At the r²SCAN level, Rb6Cd8O11 [C2/c] shows a magnetic moment per atom of 0.00 μB per atom.
At the GGA-PBE level, Ag<sub>3</sub>S<sub>8</sub> [R-3] shows a magnetic moment per atom of 0.00 μB per atom.